DFT results

## V₂SiO₇ [P6₃/m]
r2SCAN meta-GGA results
mean Bader basin volume V_Bader of V: 7.7 Å^3
mean Bader basin volume V_Bader of Si: 2.5 Å^3
mean Bader basin volume V_Bader of O: 15.9 Å^3

## Ca₂Au₃Ga₄Ge [P4̄m2]
r2SCAN meta-GGA results
mean Bader basin volume V_Bader of Ca: 14.5 Å^3
mean Bader basin volume V_Bader of Au: 27.5 Å^3
mean Bader basin volume V_Bader of Ga: 17.1 Å^3
mean Bader basin volume V_Bader of Ge: 21.7 Å^3